Computed values

When Bi2S3 (space group No. 166) is calculated with CHGNet 0.3.0+D3(BJ) (machine-learned potential), the unit cell volume (hexagonal axes, Z = 3) is 377.4 Å³.
We ran PBEsol on Fe2Co3Pt (space group P-3m1) and found that its unit cell volume is 69.64 Å³ and its number of atoms in the cell is 6.
When RuPdNiSi6 (space group No. 44) is calculated with r²SCAN, the unit cell volume is 260.9 Å³, the number of formula units Z is 2 and the volume per atom is 14.49 Å³.
When Hf2CoSn (space group No. 11) is calculated with r²SCAN+rVV10, the unit cell volume (8 atoms) is 153.6 Å³.
When TiCoIr6 (space group Fm-3m) is calculated with r²SCAN, the unit cell volume is 446.1 Å³, the number of atoms in the cell is 32 and the volume per atom is 13.94 Å³.
When Na4BaO3 (space group Imm2) is calculated with r²SCAN, the unit cell volume (Z = 2) is 283.5 Å³.
When GeTe (space group No. 194) is calculated with PBEsol, the unit cell volume is 129.3 Å³ and the number of formula units Z is 2.
When Ti2Cu3Ru (space group No. 65) is calculated with HSE06, the unit cell volume (12 atoms) is 162.4 Å³.
When WPd8 (space group No. 139) is calculated with r²SCAN, the unit cell volume (Z = 2) is 268.7 Å³ and the volume per atom is 14.93 Å³.
When Heusler LiPd2Ge is calculated with optB88-vdW, the unit cell volume (16 atoms) is 229.8 Å³.
When InAuNiSn (space group No. 156) is calculated with HSE06, the unit cell volume is 78.29 Å³ and the number of atoms in the cell is 4.
When CsKAu2Se2 (space group No. 38) is calculated with HSE06, the unit cell volume (12 atoms) is 429.6 Å³.
When CsCuZn2Se3 (space group No. 131) is calculated with HSE06, the unit cell volume (14 atoms) is 353.8 Å³.
When ScZr4 (space group No. 87) is calculated with PBEsol, the unit cell volume (Z = 2) is 222.7 Å³.
When Li23Sr6 (space group Fm-3m) is calculated with r²SCAN, the unit cell volume is 3329 Å³ and the number of formula units Z is 4.
We ran r²SCAN on CuCrO2 (space group No. 63) and found that its unit cell volume (16 atoms) is 173.1 Å³.
We ran r²SCAN on Ca3Pu2ZrN6 (space group No. 12) and found that its unit cell volume is 347.3 Å³, its number of formula units Z is 2 and its volume per atom is 14.47 Å³.
We ran r²SCAN on PdAu3Ga6 (space group No. 156) and found that its unit cell volume is 183.3 Å³ and its number of atoms in the cell is 10.
We ran rev-vdW-DF2 on Bi2Sb2STe5 (space group No. 10) and found that its unit cell volume is 325.2 Å³ and its number of formula units Z is 1.
When KRbLi2S2 (space group No. 99) is calculated with r²SCAN, the unit cell volume is 135.5 Å³ and the number of atoms in the cell is 6.
When OsBe2 (space group No. 139) is calculated with r²SCAN, the unit cell volume is 61.02 Å³ and the number of atoms in the cell is 6.
When TiWRu2 (space group No. 123) is calculated with r²SCAN, the unit cell volume is 58.41 Å³ and the number of atoms in the cell is 4.
We ran r²SCAN+U on MgMn6(PO4)6 (space group P1) and found that its unit cell volume (Z = 1) is 472.5 Å³.
We ran r²SCAN on Ni4Zn5 (space group No. 139) and found that its unit cell volume is 215.2 Å³ and its number of formula units Z is 2.
When W2OF8 (space group No. 12) is calculated with rVV10, the unit cell volume is 342.8 Å³, the number of formula units Z is 2 and the volume per atom is 15.58 Å³.
We ran PBE on In2O (space group No. 224) and found that its unit cell volume (Z = 2) is 135.7 Å³ and its volume per atom is 22.62 Å³.
When BaSr2Zn9 (space group No. 166) is calculated with r²SCAN, the unit cell volume (hexagonal axes, Z = 3) is 754.6 Å³.
When β-HfB2O5 is calculated with HSE06, the unit cell volume is 271.0 Å³ and the number of formula units Z is 4.
When AgZn2GaSe4 (space group No. 121) is calculated with r²SCAN, the unit cell volume (16 atoms) is 380.2 Å³.
We ran r²SCAN on Hg12Zn6MoO17 (space group No. 8) and found that its unit cell volume is 1216 Å³, its number of atoms in the cell is 72 and its volume per atom is 16.89 Å³.
When Hf5BSb3 (space group No. 193) is calculated with r²SCAN, the unit cell volume is 348.5 Å³ and the number of formula units Z is 2.
We ran PBE on Hf3Si3N8 (space group No. 146) and found that its unit cell volume (hexagonal axes) is 497.5 Å³ and its number of atoms in the cell is 42.